DFT results

We ran GGA-PBEsol on CuCrTiSe4 (Ima2) and found that its conventional cell volume is 552.1 Å³, its number of formula units Z is 4 and its volume per atom is 19.72 Å³.